DFT-HSE06 run on Pb₂Hg₃Rb₂S₈ (P1̄) finished: computed smallest valence-to-conduction band gap at the same k-point = 2.071 eV
SCAN run on SrO (P63/mmc), -2% biaxial strain in the (11-20) plane finished: computed smallest valence-to-conduction band gap at the same k-point = 3.641 eV [measured: unstrained SrO (phase not stated): smallest direct gap = 5.79 eV (2 K, at X)]
DFT-HSE06 run on Ag3AuTeSe (R3) finished: computed smallest valence-to-conduction band gap at the same k-point = 1.456 eV
WC run on NbTaK₂O₆ (Cm) finished: computed smallest valence-to-conduction band gap at the same k-point = 2.373 eV